Ag2F3 (space group C2/c, No. 15) by r²SCAN → average self-force constant of Ag 131 N/m, average self-force constant of F 73 N/m
CaTi4O9 (space group P4/n) by r²SCAN → average self-force constant of Ca 122 N/m, average self-force constant of Ti 488 N/m, average self-force constant of O 237 N/m
NiCoNb4 (space group I422, No. 97) by r²SCAN → average self-force constant of Nb 151 N/m, average self-force constant of Co 155 N/m, average self-force constant of Ni 182 N/m
Ge2TeS2 (space group Cc) by r2SCAN+rVV10 → average self-force constant of Ge 166 N/m, average self-force constant of Te 93 N/m, average self-force constant of S 126 N/m
C7H7CaNO6 (space group C2/c, No. 15) by r2SCAN+rVV10 → average self-force constant of Ca 150 N/m, average self-force constant of C 814 N/m, average self-force constant of O 456 N/m, average self-force constant of N 624 N/m, average self-force constant of H 249 N/m
C16H24AgKN4O12 (space group I4/m, No. 87) by r2SCAN+rVV10 → average self-force constant of K 16 N/m, average self-force constant of Ag 436 N/m, average self-force constant of C 830 N/m, average self-force constant of O 480 N/m, average self-force constant of N 653 N/m, average self-force constant of H 240 N/m
GdOBr (space group P4/nmm, No. 129) by r2SCAN+rVV10 → average self-force constant of Gd 212 N/m, average self-force constant of O 190 N/m, average self-force constant of Br 53 N/m
K3EuV2O8 (space group P21/m) by r²SCAN → average self-force constant of K 40 N/m, average self-force constant of Eu 187 N/m, average self-force constant of V 820 N/m, average self-force constant of O 221 N/m
MAX-phase GaTi2C by r²SCAN → average self-force constant of Ti 254 N/m, average self-force constant of Ga 82 N/m, average self-force constant of C 269 N/m
WMgO4 (space group C2/c, No. 15) by r2SCAN+rVV10 → average self-force constant of Mg 153 N/m, average self-force constant of W 891 N/m, average self-force constant of O 284 N/m
BaGa2Te4 (space group P4/nbm) by r2SCAN+rVV10 → average self-force constant of Ba 53 N/m, average self-force constant of Ga 123 N/m, average self-force constant of Te 93 N/m
CoLi2GeS4 (space group Pc, No. 7) by r²SCAN → average self-force constant of Li 46 N/m, average self-force constant of Co 145 N/m, average self-force constant of Ge 258 N/m, average self-force constant of S 139 N/m
GaAgSe2 (space group P-4m2, No. 115) by r2SCAN+rVV10 → average self-force constant of Ag 54 N/m, average self-force constant of Ga 145 N/m, average self-force constant of Se 132 N/m
BaGaBO3F2 (space group P63/m, No. 176) by r²SCAN → average self-force constant of Ba 85 N/m, average self-force constant of Ga 367 N/m, average self-force constant of B 643 N/m, average self-force constant of O 361 N/m, average self-force constant of F 89 N/m
Mn3Zn2O8 (space group P63mc, No. 186) by r2SCAN+U → average self-force constant of Zn 165 N/m, average self-force constant of Mn 462 N/m, average self-force constant of O 242 N/m
MnBi2Cs4Cl12 (space group R-3m, No. 166) by r2SCAN+U+rVV10 → average self-force constant of Cs 20 N/m, average self-force constant of Bi 163 N/m, average self-force constant of Mn 90 N/m, average self-force constant of Cl 51 N/m